AgCdTe4 (P21/c, No. 14) by r²SCAN -> conventional cell volume 361.7 Å³, number of formula units Z 2, volume per atom 30.14 Å³
ordered ZnGa0.5In1.5O4 (R-3m, No. 166) by GGA-PBE -> unit-cell volume (hexagonal axes, 42 atoms) 531.5 Å³
BaGaIn3 (Cmcm, No. 63) by r²SCAN -> unit cell volume (20 atoms) 562.2 Å³, volume per atom 28.11 Å³
CaCuLaSi3 (Fmmm, No. 69) by r²SCAN -> cell volume (48 atoms) 1006 Å³, volume per atom 20.95 Å³
I6LuNa3 (P-31c, No. 163) by r2SCAN+rVV10 -> volume of the conventional unit cell (Z = 2) 751.2 Å³
As35Ga17In18MnSe (Pm, No. 6) by r2SCAN+rVV10 -> unit cell volume 1822 Å³, number of atoms in the cell 72
Hf3Pt4Zr3 (Pm, No. 6) by r²SCAN -> cell volume 199.8 Å³, number of formula units Z 1
Ag3Au5 (Pmm2) by r²SCAN -> cell volume V (Z = 1) 139.3 Å³
Na2CdBr2Cl2 (Cmmm) by PET-OMAD-S (machine-learned potential) -> unit cell volume 370.3 Å³, number of atoms in the cell 14
hexagonal Na3Sb (P63/mmc, No. 194) by r²SCAN -> unit-cell volume 231.7 Å³, number of atoms in the cell 8, volume per atom 28.97 Å³
Ga3Mg7S7Sb3 (Pmm2, No. 25) by r²SCAN -> unit cell volume 492.4 Å³, number of formula units Z 1
Au2CsPS4 (I222, No. 23) by r2SCAN+rVV10 -> unit cell volume (Z = 2) 428.5 Å³, volume per atom 26.78 Å³
Ga2BNP2 (Cm) by r²SCAN -> conventional cell volume (Z = 2) 170.0 Å³
Hf2SnS6 (C2/m) by vdW-DF3-opt1 -> volume of the conventional unit cell 402.4 Å³, number of atoms in the cell 18
BaCa2Mg (P4/mmm, No. 123) by r²SCAN -> unit cell volume (Z = 1) 170.2 Å³, volume per atom 42.55 Å³
MnCoAl2 (R-3m) by r²SCAN -> conventional cell volume (hexagonal axes) 296.9 Å³, number of atoms in the cell 24, volume per atom 12.37 Å³
α-GeSe (Pnma, No. 62) by r2SCAN+D4 -> unit cell volume (8 atoms) 192.7 Å³
BaTe2 (I4/mcm, No. 140) by r2SCAN+rVV10 -> unit cell volume (Z = 4) 463.2 Å³
AlH3Li4O2 (R-3m, No. 166) by r2SCAN+D4 -> conventional cell volume (hexagonal axes) 236.4 Å³, number of formula units Z 3
cubic AlBiO3 by LDA -> unit cell volume 51.85 Å³, number of atoms in the cell 5, volume per atom 10.37 Å³
Al2SbAs (Ima2) by PET-OMAD-S+D3(BJ) (machine-learned potential) -> cell volume 803.7 Å³, number of formula units Z 8
CoSi (C2/m, No. 12) by PET-OMAD-S (machine-learned potential) -> unit cell volume (8 atoms) 95.18 Å³
Li5MnN4 (I-42m, No. 121) by r²SCAN -> unit-cell volume 186.4 Å³, number of formula units Z 2
LiSi (P3m1, No. 156) by rev-vdW-DF2 -> unit cell volume (Z = 2) 68.35 Å³
Ag2Na3O6Tl (C2/m, No. 12) by r2SCAN+rVV10 -> volume of the conventional unit cell (24 atoms) 307.4 Å³
ordered LiIn0.5Ga0.5Se2 (I-42m, No. 121) by SevenNet-l3i5 (machine-learned potential) -> unit-cell volume (16 atoms) 406.9 Å³
MgTa2Rh3Sb3 (Cc) by r²SCAN -> unit cell volume (Z = 4) 707.4 Å³
O5Sr4V (R-3m, No. 166) by r2SCAN+U+rVV10 -> unit cell volume (hexagonal axes, Z = 6) 915.6 Å³
Ni6MoO8 (Fm-3m) by r2SCAN+U -> unit cell volume (60 atoms) 599.4 Å³, volume per atom 9.990 Å³
baddeleyite-type O2Ti (P21/c, No. 14) by GGA-PBE -> volume of the unit cell (Z = 4) 119.3 Å³
LuMn3B2 (P6/mmm) by r²SCAN -> unit cell volume (6 atoms) 71.28 Å³, volume per atom 11.88 Å³
IrRh2Te3S6 (C2/m) by PET-OMAD-S (machine-learned potential) -> unit cell volume (Z = 2) 499.4 Å³, volume per atom 20.81 Å³